Compound & Space group & Method & Remark & Result \\
\hline
Ag2GaAlO4 & P-3m1, no. 164 & DFT-PBEsol & - & unit cell volume 91.66 Å³; number of atoms in the cell 8 \\
Pt4Cu3Sn & I4/mmm, no. 139 & MACE-MPA-0 (machine-learned potential) & - & unit cell volume 236.5 Å³; number of formula units Z 2 \\
Li4CoFe3O8 & R-3m, no. 166 & DFT (r2SCAN) & - & unit cell volume (hexagonal axes, 48 atoms) 419.5 Å³ \\
Si3GeSn2 & P3m1 & GFN1-xTB (tight binding) & - & unit cell volume (Z = 1) 154.3 Å³ \\
MnTiO3-I & - & rigid-ion Morse (force field) & not the ground state & unit cell volume (hexagonal axes) 336.5 Å³; number of formula units Z 6; volume per atom 11.22 Å³ \\
TaNb3Cr8 & P3m1, no. 156 & MACE-MPA-0 (machine-learned potential) & - & unit cell volume 168.9 Å³; number of formula units Z 1 \\
MnCoPt2 & I-4m2 & r2SCAN+rVV10 & - & unit cell volume 111.7 Å³; number of formula units Z 2 \\
CuAu-ordered GaAlN2 & P-4m2 & DFT-PBE & - & unit cell volume (4 atoms) 44.78 Å³ \\
Ga2AlAs3 & F222, no. 22 & SevenNet-0 (machine-learned potential) & - & unit cell volume (24 atoms) 461.0 Å³ \\
Co2Fe7 & P-31m, no. 162 & DFT (r2SCAN) & doubtful: the cells may be in different spin or electronic states, so their differences needn't come from the stated change & unit cell volume 89.24 Å³; number of formula units Z 1 \\
Sr4Ag4AsPBi2 & P3m1, no. 156 & PET-MAD-S 1.6 (machine-learned potential) & - & unit cell volume 325.7 Å³; number of atoms in the cell 12; volume per atom 27.14 Å³ \\
In7Al & Fm-3m, no. 225 & LAK & - & unit cell volume 863.6 Å³; number of formula units Z 4 \\
AlB2N3 & Cc, no. 9 & PET-OMat-S (machine-learned potential) & - & unit cell volume 219.2 Å³; number of atoms in the cell 24 \\
YLu3Sb2S2 & Cm & hybrid DFT (HSE06) & - & unit cell volume (16 atoms) 384.2 Å³ \\
Sn3GeO8 & R-3 & SOGGA & - & unit cell volume (hexagonal axes, 36 atoms) 376.6 Å³; volume per atom 10.46 Å³ \\
NiNb2O6 & P42/mnm, no. 136 & hybrid DFT (HSE06) & - & unit cell volume 202.0 Å³; number of formula units Z 2 \\